{"formula": "KLiZnCl4", "sg": "P2", "xc": "r2SCANh", "calculated Eg^dir [eV]": 5.98, "density [g/cm³]": 2.27, "signed distance to the hull of all other phases (positive above) [meV/atom]": 9}
{"formula": "BaPbTi2O6", "sg": "P4mm", "xc": "DFT (r2SCAN)", "density [g/cm³]": 6.99, "E_coh per atom [eV atom⁻¹]": 6.09}
{"formula": "RbCoNiH6", "sg": "Imma", "xc": "DFT (r2SCAN)", "total magnetic moment per atom [Bohr magnetons per atom]": 0.00}
{"formula": "Li7Au2As3", "sg": "P3m1", "case": "no spin", "xc": "DFT (r2SCAN)", "K0 [GPa]": 56}